## PbSe4 in P1
r²SCAN+rVV10 results
volume of the conventional unit cell: 429.0 Å³
number of atoms in the cell: 15
volume per atom: 28.60 Å³

## Br2LuO2Sc in P4mm
PBE+D3(BJ) results
volume of the conventional unit cell: 111.3 Å³
number of formula units Z: 1
volume per atom: 18.56 Å³